First-principles data

| compound | symmetry | functional | result |
|---|---|---|---|
| Pd2Ag2Au | Aea2 | PET-OMAD-S (machine-learned potential) | unit-cell volume (20 atoms) 351.4 Å³ |
| TiGa2F8 | C2/m | DFT-PBEsol | unit cell volume 296.9 Å³; number of atoms in the cell 22; volume per atom 13.49 Å³ |
| PaNaF6 | Fm-3m | DFT (r2SCAN) | unit cell volume 670.7 Å³; number of formula units Z 4; volume per atom 20.96 Å³ |
| Mo5CrTa6 | Immm | DFT-PBEsol | unit-cell volume 384.4 Å³; number of atoms in the cell 24; volume per atom 16.02 Å³ |
| SnInMgAu2 | P-6m2 | DFT-PBE | volume of the unit cell 234.4 Å³; number of formula units Z 2 |
| AlGa2P3 | I-4m2 | PET-OMat-S (machine-learned potential) | cell volume V (Z = 2) 250.5 Å³ |
| CuYBaTe3 | Cmcm | HSEsol | cell volume V (Z = 4) 726.5 Å³ |
| Zn3CuO3 | Pm | DFT (r2SCAN) | volume of the unit cell (70 atoms) 828.8 Å³; volume per atom 11.84 Å³ |